Simulation summary

| formula | space group | method | result |
|---|---|---|---|
| rhombohedral La3S8Tl3Zr | R-3m | r²SCAN+rVV10 | nearest-neighbour Zr–S distance 2.61 angstrom; nearest-neighbour La–S distance 2.85 angstrom; nearest-neighbour Tl–S distance 3.21 angstrom |
| cubic FePd7 | Fm-3m | r2SCAN | nearest-neighbour Fe–Pd distance 2.75 angstrom; shortest Pd–Pd bond length 2.75 angstrom |
| FeCo2 | Cmmm | r2SCAN | shortest Co–Co bond length 2.44 angstrom; nearest-neighbour Fe–Co distance 2.44 angstrom |
| rhombohedral Au2Ba6NiPd | R3 | r2SCAN | nearest-neighbour Ba–Ni distance 3.13 angstrom; nearest-neighbour Ba–Pd distance 3.20 angstrom; nearest-neighbour Ba–Au distance 3.29 angstrom |
| Fe4(PO4)3 | Cc | r²SCAN+U | nearest-neighbour P–O distance 1.50 angstrom; nearest-neighbour Fe–O distance 1.91 angstrom |
| orthorhombic Fe2Sc6Sn | Immm | r2SCAN | shortest Fe–Fe bond length 2.16 angstrom; nearest-neighbour Sc–Fe distance 2.62 angstrom; nearest-neighbour Sc–Sn distance 2.96 angstrom |
| orthorhombic FeZn5Zr6 | Immm | r2SCAN | nearest-neighbour Zr–Fe distance 2.81 angstrom; nearest-neighbour Zr–Zn distance 2.84 angstrom |
| tetragonal Au4HfY | P4/mmm | r2SCAN | shortest Au–Au bond length 2.83 angstrom; nearest-neighbour Hf–Au distance 2.88 angstrom; nearest-neighbour Y–Au distance 3.00 angstrom |
| rhombohedral Br3RbSr | R-3 | r²SCAN+rVV10 | nearest-neighbour Sr–Br distance 3.03 angstrom; nearest-neighbour Rb–Br distance 3.35 angstrom |
| tetragonal EuGeSc | I4/mmm | r2SCAN | nearest-neighbour Sc–Ge distance 2.91 angstrom; nearest-neighbour Eu–Ge distance 3.23 angstrom |
| tetragonal GaMgNSc2 | P4/mmm | r2SCAN | nearest-neighbour Mg–N distance 2.10 angstrom; nearest-neighbour Sc–N distance 2.19 angstrom; nearest-neighbour Sc–Ga distance 3.04 angstrom |
| rhombohedral F6In2NaV | R-3m | r²SCAN+U | nearest-neighbour V–F distance 1.95 angstrom; nearest-neighbour Na–F distance 2.28 angstrom; nearest-neighbour In–F distance 2.87 angstrom |
| Ce3InC | Pm-3m | r2SCAN | nearest-neighbour Ce–C distance 2.52 angstrom; nearest-neighbour Ce–In distance 3.57 angstrom |
| orthorhombic Cu14MgSi | Amm2 | r2SCAN | shortest Cu–Cu bond length 2.50 angstrom; nearest-neighbour Cu–Si distance 2.50 angstrom; nearest-neighbour Mg–Cu distance 2.54 angstrom |
| orthorhombic La3Ni4Zn4 | Immm | r2SCAN | nearest-neighbour Ni–Zn distance 2.51 angstrom; nearest-neighbour La–Ni distance 2.93 angstrom |
| orthorhombic K2InCl5·H2O | Pnma | r2SCAN | nearest-neighbour O–H distance 0.98 angstrom; nearest-neighbour H–Cl distance 2.10 angstrom; nearest-neighbour In–O distance 2.19 angstrom; nearest-neighbour In–Cl distance 2.49 angstrom; nearest-neighbour K–Cl distance 3.29 angstrom |
| tetragonal AlBaSn3 | I4mm | r2SCAN | nearest-neighbour Al–Sn distance 2.76 angstrom; nearest-neighbour Ba–Al distance 3.69 angstrom |
| wolframite-type ScTaO4 | P2/c | r2SCAN | nearest-neighbour Ta–O distance 1.89 angstrom; nearest-neighbour Sc–O distance 2.08 angstrom |
| TiNb2Te4Se2 | R3m | r²SCAN+rVV10 | nearest-neighbour Ti–Se distance 2.61 angstrom; nearest-neighbour Nb–Te distance 2.80 angstrom |
| tetragonal PdPt2Rh | P4/mmm | r2SCAN | shortest Pt–Pt bond length 2.76 angstrom; nearest-neighbour Rh–Pd distance 2.76 angstrom |
| HgGa2TeSe3 | P1 | r²SCAN+rVV10 | nearest-neighbour Ga–Se distance 2.42 angstrom; nearest-neighbour Ga–Te distance 2.61 angstrom; nearest-neighbour Hg–Se distance 2.68 angstrom |
| monoclinic La2NiO6Sn | P21/c | r²SCAN+U | nearest-neighbour Sn–O distance 2.06 angstrom; nearest-neighbour Ni–O distance 2.09 angstrom; nearest-neighbour La–O distance 2.40 angstrom |
| Tl5SeBr2F | Cmc21 | r²SCAN+rVV10 | nearest-neighbour Tl–F distance 2.45 angstrom; nearest-neighbour Tl–Se distance 2.95 angstrom; nearest-neighbour Tl–Br distance 3.20 angstrom |
| hexagonal CoIn2Ti6 | P-62m | r2SCAN | nearest-neighbour Ti–Co distance 2.41 angstrom; nearest-neighbour Ti–In distance 2.87 angstrom |